Computed values

* Ta4Cu3 (P6/mmm): DFT (r2SCAN) cell volume 106.0 Å³, number of atoms in the cell 7
* LaPt3Sn (P4mm): DFT (r2SCAN) cell volume (5 atoms) 107.2 Å³
* AgTa2 (C2/m): DFT (r2SCAN) cell volume (48 atoms) 857.3 Å³
* FeSi5 (I4/mcm): PET-OMat-S (machine-learned potential) cell volume (24 atoms) 317.8 Å³
* SrHgO2 (Pnma): MACE-MPA-0 (machine-learned potential) cell volume 263.3 Å³, number of atoms in the cell 16, volume per atom 16.46 Å³
* AcFeH6Na (P3m1): DFT (r2SCAN) cell volume (Z = 1) 93.61 Å³
* CaLa2Si (Pnma): DFT (PBE) cell volume (Z = 4) 508.6 Å³, volume per atom 31.79 Å³
* CrN2Nb (Pmm2): CHGNet 0.3.0 (machine-learned potential) cell volume (Z = 1) 39.29 Å³, volume per atom 9.822 Å³
* W2N (P63/mmc): hybrid DFT (HSE06) cell volume (6 atoms) 71.88 Å³
* GeSeU (I4/mmm): DFT (r2SCAN) cell volume 271.3 Å³, number of atoms in the cell 12
* CuS4Zn (P2_1/c): DFT (r2SCAN) cell volume (12 atoms) 202.0 Å³
* rock-salt RbI (Fm-3m): DFT (PBE) cell volume (Z = 4) 419.7 Å³
* C16LaTa8Ti7 (P-1): DFT (PBEsol) cell volume 351.4 Å³, number of atoms in the cell 32
* CaSnO3 (R-3): DFT (PBEsol) cell volume (hexagonal axes) 400.1 Å³, number of formula units Z 6
* AlC4SiTi6 (P-6m2): optB88-vdW cell volume (Z = 1) 149.6 Å³, volume per atom 12.46 Å³
* RbS2Y (P6_3/mmc): r2SCAN-L cell volume 215.4 Å³, number of formula units Z 2